DFT results

Task: estimate the r2SCAN result for NbFeCo (Imma).
Answer: calculated density 8.54 g/cm3, cohesive energy 5.33 eV atom⁻¹ and DOS at the Fermi level 0.818 per eV per atom

Q: What does r2SCAN+U give for monoclinic MnVO4 (No. 15)?
A: The calculated density is 3.86 g/cm3 and the formation energy ΔE_cp relative to the most competing phases is 0 meV atom⁻¹.

Q: What does r2SCAN give for Ta5P4 (I4/m)?
A: The Ta 5d partial density of states at the Fermi level per eV per Ta atom is 0.41 and the P 3p partial density of states at the Fermi level per eV per P atom is 0.12.

Q: What does vdW-DF3-opt2 give for AgAuTe4 (P2/c)?
A: The E_form is -0.06 eV atom⁻¹.

Q: What does MS-B86bl give for rhombohedral Ca4As2HI (No. 166)?
A: The E_form is -1.11 eV atom⁻¹.

Task: estimate the MACE-MPA-0 (machine-learned potential) result for Gd2Au2In (P4/mbm) (remark: without LO-TO splitting).
Answer: highest phonon wavenumber at q = 0 (without LO–TO splitting) 131 1/cm

Q: What does r2SCAN give for tetragonal LaAu2Ga2 (No. 129)?
A: The La 5d partial density of states at the Fermi level per eV per La atom is 0.99, the La 4f partial density of states at the Fermi level per eV per La atom is 0.11, the Au 5d partial density of states at the Fermi level per eV per Au atom is 0.13, the Ga 4s partial density of states at the Fermi level per eV per Ga atom is 0.053 and the Ga 4p partial density of states at the Fermi level per eV per Ga atom is 0.51.

Task: estimate the HSE06+D3 result for trigonal IrSeF (No. 156) (on the lattice of IrSF).
Answer: C33 62.10 GPa, C44 21.61 GPa and VRH Poisson's ratio 0.312

Q: What does r2SCAN give for Ni(i) migration in bulk 2H-moly disulfide (neutral) (remark: this method missed its lab check)?
A: The diffusion barrier in the (0 0 1) plane is 1.15 eV.

Task: estimate the r2SCAN result for monoclinic La3Tc2O10 (No. 12).
Answer: distance to the convex hull 3 meV atom⁻¹, cohesive energy 6.26 eV atom⁻¹ and calculated density 6.46 g/cm3

Q: What does SevenNet-0 (machine-learned potential) give for Tl3Cd2Cl7 (I4/mmm)?
A: The cell volume per atom is 30.6 Å^3/atom.

Q: What does PBEsol give for orthorhombic YLu2Sc3Pd6 (No. 71) (+0.5% uniaxial strain along [001])?
A: The density of electronic states g(E) within roughly 0.4 eV on either side of the Fermi level is 0.661 states/eV per atom, the strain energy is 0.160 meV atom⁻¹ and the uniaxial stress (tension positive) is 0.535 GPa.

Task: estimate the r2SCAN result for monoclinic BaPt2Al3 (No. 12).
Answer: DOS at the Fermi level (SOC included) 0.38 per eV per atom

Q: What does PBEsol give for tetragonal MgCuAgSiSe4 (No. 82)?
A: The longitudinal wave velocity of the polycrystalline aggregate is 4.239 km/s, the v_t (polycrystal) is 1.976 km/s and the Debye characteristic temperature from elastic data is 233.1 K.

Q: What does r2SCAN+U give for the (101) surface of FeIn3Ti2O10 (P21) (ending in O over 2 O, from the bulk band edges)?
A: The CBM depth below vacuum is 4.25 eV.

Q: What does r2SCAN give for orthorhombic YMgSeS (No. 63)?
A: The charge-current spin polarization P_j (majority spin positive) is 0.00 %, the minimum plasma frequency over all directions is 1.14 eV, the highest Drude plasma frequency along any direction is 4.78 eV, the ρλ is 26.5 10⁻¹⁶ Ω m², the best-axis resistivity scaling figure of merit ρ_0 × λ is 14.1 10⁻¹⁶ Ω m² and the ρ × λ (worst-case axis) is 183.6 10⁻¹⁶ Ω m².

Task: estimate the HSE06 result for orthorhombic BaCuP (No. 63).
Answer: calculated minimum direct band gap 0.58 eV, calculated electronic band gap E_g with SOC included 0.38 eV and calculated direct gap E_g,dir with spin-orbit coupling included 0.55 eV

Q: What does r2SCAN give for a (1 0 2) slab of monoclinic InAsTe3 (No. 14)?
A: The surface energy is 0.15 J m-2.

Task: estimate the r2SCAN+rVV10 result for TiSi2(021) (Cmcm)/HfO2(110) (Fm-3m).
Answer: d_min (film–substrate) 1.70 angstrom and interfacial dipole shift 2.32 eV

Task: estimate the r2SCAN result for CsSb2F7 (C2/c).
Answer: shear modulus 10 GPa and E 24 GPa

Task: estimate the PBEsol result for monoclinic AgCuBi2S2Te2 (No. 5).
Answer: lowest q = 0 optical phonon frequency ν_opt (minus sign if imaginary) 13.12 1/cm

Task: estimate the r2SCAN + SOC result for orthorhombic TaCo (No. 62).
Answer: Co orbital moment for magnetization along the b axis 0.071 Bohr magnetons, orbital magnetic moment of tantalum with spins along the a axis -0.005 Bohr magnetons and orbital magnetic moment of cobalt with spins along the a axis 0.055 Bohr magnetons

Task: estimate the r2SCAN shifted to the HSE06 gap result for monoclinic Y3BiS6 (No. 11).
Answer: calculated excess of the optical onset over the energy gap 0.22 eV, direct absorption edge (α = 10 μm⁻¹) 3.42 eV, direct optical absorption coefficient α at λ = 589 nm 0.00 per μm and theoretical maximum power conversion efficiency of a 0.5 μm thick solar cell from direct absorption 6.1 %

Q: What does r2SCAN give for hexagonal Mg3Ir2In3 (No. 189)?
A: The magnitude of C_Q(In) is 210 MHz and the highest In NQR frequency is 32.4 MHz.

Task: estimate the r2SCAN+rVV10 result for monoclinic Y4Bi2SbSe (No. 10).
Answer: average QTAIM charge of Y 1.71 e, average QTAIM charge of Bi -1.73 e, average QTAIM charge of Sb -1.85 e and average QTAIM charge of Se -1.56 e

Q: What does r2SCAN give for tetragonal AcAmB12 (No. 123)?
A: The EFG V_zz (Ac) is -0.88 ×10²¹ V/m² and the electric field gradient asymmetry η at the actinium nucleus is 0.18.

Task: estimate the r2SCAN+rVV10 with HSE06 band edges result for substitutional F on the Se site in rhombohedral ordered Sr0.5Ca0.5Te0.5Se0.5 (No. 160) (in the growth that favours it most).
Answer: defect formation energy with E_F halfway between the VBM and CBM 0.35 eV

Q: What does r2SCAN give for MnSb (Pmma) (remark: metallic, and in good metals electrons carry most of the heat)?
A: The ratio of bulk to shear moduli (K/G) is 1.62, the longitudinal acoustic velocity is 3.47 km/s, the v_t is 2.02 km/s, the v_m is 2.24 km/s, the T_Debye is 238 K and the lower limit of lattice thermal conductivity is 0.53 W/m·K.

Q: What does r2SCAN+rVV10 give for tetragonal Cs3Sr2Br2Cl5 (No. 139)?
A: The distance to the convex hull is 34 meV atom⁻¹, the cohesive energy is 3.83 eV atom⁻¹ and the calculated density is 3.31 g/cm3.

Q: What does r2SCAN give for Ag2MnSb2S6 (C2/m)?
A: The calculated VBM–CBM gap is 0.00 eV.

Task: estimate the HSE06 result for monoclinic Mg6SeS5 (No. 12).
Answer: calculated VBM–CBM gap 3.53 eV

Task: estimate the EV93 result for hexagonal Zr2Cr2AlC3 (No. 194) (on the lattice of Ti2Cr2AlC3).
Answer: calculated VBM–CBM gap 0.00 eV